Calculated properties

formula  space group  case  theory  remark  result
CrPd15Sn4  No. 123  -  r2SCAN  -  E_form -0.4 eV per atom
CaAu2O4  No. 88  -  r2SCANh  -  net magnetic moment μ 0.0 μ_B/atom
orthorhombic AgNO3  -  -  r2SCAN  -  density of states effective mass for electrons 1.5 m_e; Nc at 300 K 4.7e+19 cm⁻³; energy separation to the next conduction band 0.10 eV; hole eff. mass 2.8 m_e; hole DOS mass mdh 2.6 m_e; effective density of states in the valence band at 300 K 1.1e+20 cm⁻³
La6As5  No. 12  -  r2SCAN+rVV10  -  normalized first moment of the occupied As 4p projected density of states about EF -2.43 eV
Sr3Al2As4  No. 15  As-on-Al antisite defect  r2SCAN+rVV10 with HSE06 band edges  -  ZPL (h⁺ capture at q = -1) 1.29 eV; dFC (hole capture, initial charge state -1) 0.50 eV; mean phonon energy ħω for hole capture at q = -1 19 meV; lower limit of the Huang-Rhys parameter for hole capture at q = -1 27.0; classical activation energy for non-radiative capture of a hole by the defect with charge -1 0.31 eV; PL peak position for radiative hole capture by the -1 charge state 0.79 eV
SrS3  No. 113  Cl substituting for S, Wyckoff position 4e at (0.18, 0.68, 0.47)  r2SCAN with HSE06 band edges  -  0–0 transition energy for electron capture starting from charge state 0 1.27 eV; relaxation energy for electron capture in charge state 0 0.56 eV; avg. phonon energy (e⁻ capture at q = 0) 30 meV; lower bound on the Huang–Rhys factor S for electron capture in charge state 0 18.5; classical barrier height Eb for radiationless electron capture at defect charge 0 0.23 eV; emission maximum assuming radiative electron capture by a center of charge 0 0.71 eV
ferroelectric LiNbO3  -  In substituting for Li  DD-RSH-CAM  further charges may be stable  emission linewidth at 300 K for hole capture by the +1 charge state 0.66 eV
MgCoF5  No. 71  -  r2SCAN+U  -  occupation n_3d per Co atom 6.6; centre of gravity of the occupied Co 3d states with respect to the top of the valence band -4.13 eV; occupation n_2p per F atom 5.7; centre of gravity of the occupied F 2p states with respect to the top of the valence band -2.14 eV
K2HfSe3  Cmcm  -  r2SCAN+rVV10  -  distance to the convex hull 27 meV/atom; cohesive energy 4.32 eV per atom; crystal density 4.35 g/cm³; formation energy E_f calculated with spin–orbit coupling (SOC) -1.542 eV per atom
w-AlN  -  Mg substituting for Al paired with Li substituting for Al  HSE06  -  binding energy for Fermi level at the valence band maximum (positive if bound) 0.34 eV; binding energy for Fermi level in the middle of the gap (positive if bound) -1.17 eV; binding energy for Fermi level at the conduction band minimum (positive if bound) -1.17 eV; binding energy for neutral pair from neutral constituents (positive if bound) 0.47 eV
CdHg2Te3  No. 36  -  r2SCAN+D3(BJ)-ATM  -  V/N 35 Å3/atom
ferruccite (NaBF4)  Cmcm  -1.2% uniaxial strain along [001]  PBEsol  -  strain energy per atom 0.633 meV/atom; longitudinal stress in uniaxial tension (+) or compression (−) -0.794 GPa
Na3BaSr2Sb2As  No. 38  -  r2SCAN+rVV10  -  first-neighbor distance r(Na–As) 3.03 Å; first-neighbor distance r(Na–Sb) 3.16 Å; first-neighbor distance r(Sr–As) 3.26 Å; first-neighbor distance r(Ba–As) 3.37 Å
TiRuF6  No. 148  -  r2SCAN+U  -  energy separation ΔE to the next valence band 0.00 eV
AgGa3Cr8Se16  No. 115  -  r2SCAN  -  E_form -0.8 eV per atom
Mn2RuRh  No. 123  -  r2SCAN  -  computed electronic band gap 0.0 eV